Simulation summary

According to GGA-PBEsol, CaLaPdZn in F-43m has a volume per atom of 23 Å^3/atom.
At the HSE06 hybrid DFT level, MoNb in Cmmm shows a volume per atom of 16 Å^3/atom.
At the r2SCAN meta-GGA level, AuRhY2 in P4/mmm shows a volume per atom of 22 Å^3/atom.
According to r2SCAN+U, MnRhAsO6 in P-31c has a volume per atom of 10 Å^3/atom.